r2SCANh predicts that BaV2O5(SeO3) (Pnma) has a formation energy of -2.3 eV per atom.